DFT results

* Ca$_{5}$Zn$_{4}$Ga (P4/mmm): r²SCAN bulk modulus 38 GPa
* P6/mmm TaB2(10-12) on Pmn21 AgCd2GaS4(100): r2SCAN+rVV10 shortest distance across 2.41 Å, interface dipole -0.537 eV
* gallium(III) arsenate (GaAsO$_{4}$) (C222$_{1}$), T = 300 K: r²SCAN cubic forces at classical thermal displacements percent of harmonic 15
* zinc-blende gallium monoarsenide, substitutional S on the As site adjacent to a Ga-on-As antisite (S$_{As}$–Ga$_{As}$): HSE06 binding energy (positive if they attract) (Ga_As(0) + S_As(+1) → Ga_As–S_As(+1)) 0.16 eV, binding energy (positive if they attract) (Ga_As(-1) + S_As(+1) → Ga_As–S_As(0)) 0.38 eV, binding energy (positive if they attract) (Ga_As(-2) + S_As(+1) → Ga_As–S_As(-1)) 0.61 eV
* BiHfNbO$_{6}$ (P4$_{2}$nm): r²SCAN shear modulus 77.0 GPa, Young's modulus 203 GPa, Poisson ratio 0.32, density 7.89 g/cm³, hydrostatic bulk modulus 184 GPa, universal anisotropy index 2.0
* ZrTe$_{2}$ (0001)/Nb$_{3}$Si (110) interface: r2SCAN+rVV10 work of separation 2.01 J/m², shortest distance across 2.72 Å, contact potential 0.51 eV
* KRuO$_{3}$ (R-3): r²SCAN distance to the next valence band of its spin 0.66 eV
* Y$_{2}$CuAuGe$_{2}$ (P3m1): r²SCAN elastic constant (C11) 191 GPa, elastic constant (C12) 79.5 GPa, elastic constant (C13) 70.2 GPa, elastic constant (C33) 98.9 GPa, elastic constant (C44) 65.0 GPa, elastic constant (C14) 6.3 GPa